Calculated properties

formula  space group  case  theory  energy difference E − E(FM start) [meV per Fe atom]
Ag2AlFeCl6I2  P1  nonmagnetic calculation  r²SCAN  2545